crystal & space group & method & result \\
\hline
copper magnesium tin telluride Cu2MgSnTe4 & I-4 & r²SCAN+rVV10 & volume of the unit cell 471.7 Å³; number of formula units Z 2 \\
zirconium cobalt silicide ZrCo2Si5 & Cmmm & GGA-PBE & unit cell volume (32 atoms) 453.4 Å³ \\